{"compound": "In2ZrI6", "space_group": "P4/mnc, tetragonal", "method": "r2SCAN+rVV10", "first-step mass loss due to I release [%]": 58.6}